DFT results

[r2SCAN with HSE06 band edges] Mg3Nb2O8 in Cmce, No. 64, nitrogen dopant on an oxygen site, site 8f at 0 0.0 0.24, in the growth that favours it most: formation energy with Fermi level in mid gap = 2.20 eV